First-principles data

SnCdTl2Te4 (I-42m), temperature: 300 / self-consistent phonons (a learned potential corrected by PBEsol, on DFT's structure as the potential relaxed it when warm) / vibrational free energy at room temperature (SCPH, PBEsol-corrected ML potential) -89.6 meV atom⁻¹ / lattice vibrational contribution to the entropy at room temperature within SCPH on a PBEsol-corrected potential 431.2 J/(mol K) / temperature above which SCPH gives no imaginary phonon modes (PBEsol-corrected potential) 0.0 K